Simulation summary

r2SCAN, intrinsic part, bands filled at 300 K gives Nb4CaO6 [P4/mmm] an unconventional spin Hall conductivity (r²SCAN, spin polarisation along the spin flow) of 0 ħ/e S/cm and a spin Hall conductivity (r2SCAN) of -44 ħ/e S/cm.